First-principles data

Calculations on La5Zn3 (space group P4/mmm) with DFT-r2SCAN yield a G of 23.8 GPa, a modulus of elasticity in tension of 58.8 GPa, a Poisson's ratio (μ) of 0.24, a mass density of 6.31 g/cm3, an inverse volume compressibility of 37.0 GPa and a universal elastic anisotropy (AU) of 0.54.
With DFT-r2SCAN, we obtain for TaAl (space group Cmmm) a G of 67 GPa and a modulus of elasticity in tension of 178 GPa.
With r2SCAN+U, we obtain for Li2VO2Cl (space group C2/m) a G of 49 GPa and a modulus of elasticity in tension of 124 GPa.
With DFT-r2SCAN, we obtain for thallium(I) orthoborate (space group P63/m) a G of 12.7 GPa, a modulus of elasticity in tension of 32.7 GPa, a Poisson's ratio (μ) of 0.29, a mass density of 7.94 g/cm3, an inverse volume compressibility of 25.7 GPa and a universal elastic anisotropy (AU) of 0.77.
Calculations on SrCuAuSi2 (space group I-4m2) with DFT-r2SCAN yield a G of 53.6 GPa, a modulus of elasticity in tension of 135 GPa, a Poisson's ratio (μ) of 0.26, a mass density of 7.23 g/cm3, an inverse volume compressibility of 94.3 GPa and a universal elastic anisotropy (AU) of 0.24.
Calculations on Mn2CoZnN (space group P4/mmm) with DFT-r2SCAN yield a G of 88.3 GPa, a modulus of elasticity in tension of 224 GPa, a Poisson's ratio (μ) of 0.27, a mass density of 7.08 g/cm3, an inverse volume compressibility of 161 GPa and a universal elastic anisotropy (AU) of 0.14.
With DFT-r2SCAN, we obtain for Ba2CuAu2 (space group C2/m) a G of 16.1 GPa, a modulus of elasticity in tension of 42.4 GPa, a Poisson's ratio (μ) of 0.32, a mass density of 8.23 g/cm3, an inverse volume compressibility of 38.0 GPa and a universal elastic anisotropy (AU) of 0.17.
With DFT-r2SCAN, we obtain for Zn2O(SO4) (space group C2/m) a G of 28.1 GPa, a modulus of elasticity in tension of 73.4 GPa, a Poisson's ratio (μ) of 0.31, a mass density of 4.06 g/cm3, an inverse volume compressibility of 48.4 GPa and a universal elastic anisotropy (AU) of 2.9.
With r2SCAN+rVV10, we obtain for ordered AlSb0.25As0.75 (space group P-43m) a G of 41 GPa and a modulus of elasticity in tension of 102 GPa.
With DFT-r2SCAN, we obtain for GaZr3N2 (space group P63/mmc) a G of 114 GPa and a modulus of elasticity in tension of 283 GPa.
With DFT-r2SCAN, we obtain for CsLa3SnTe3 (space group P21/m) a G of 20 GPa and a modulus of elasticity in tension of 50 GPa.
With DFT-r2SCAN, we obtain for ZnGaPS (space group Pmm2) a G of 45 GPa and a modulus of elasticity in tension of 115 GPa.